Calculated properties

We ran LDA on MnHgSeTe [P3m1] (remark: not the ground state) and found that its magnetic moment is 4.94 μB per formula unit.

When Nd3FeO6 [Cmc21] is calculated with r2SCAN (remark: 4f moments left out), the magnetic moment is 5.0 μB per formula unit.

When Sn<sub>3</sub>Mn<sub>3</sub>NaCs<sub>2</sub> [P6/mmm] is calculated with r2SCAN, the net magnetic moment is 0.00 μB/formula unit.

When Pt<sub>2</sub>Ba<sub>6</sub>Se [C2/m] is calculated with r2SCAN+rVV10, the net magnetic moment is 0.00 μB/formula unit.

When ULi<sub>2</sub>N<sub>2</sub> [P-3m1] is calculated with mBEEF (remark: other calculations of this phase find no net moment), the magnetic moment per formula unit is 2.0 μB.

We ran r2SCAN on Co<sub>3</sub>Sc<sub>2</sub>Ge<sub>5</sub> [C2/c] and found that its magnetic moment is 0.00 μB/formula unit.

When Sc3TaN4 [Cmmm] is calculated with r2SCAN, the net moment per formula unit is 0.00 μB.

We ran PBE+U on MgEuGe [Pnma] and found that its total spin moment is 0.00 μB/formula unit.

When CoBeSi [P4/nmm] is calculated with r2SCAN (remark: the magnetic order is undecided), the net magnetic moment is 0.27 μB per formula unit.

When Zr<sub>2</sub>CaSrO<sub>6</sub> [R-3] is calculated with r2SCAN, the total spin moment per formula unit is 0.00 μB.

When Zr<sub>6</sub>Bi<sub>2</sub>O<sub>15</sub> [Pc] is calculated with r2SCAN, the magnetic moment is 0.00 μB/formula unit.

We ran r2SCAN on rubidium ditungstate [P-1] and found that its magnetic moment per formula unit is 0.00 μB.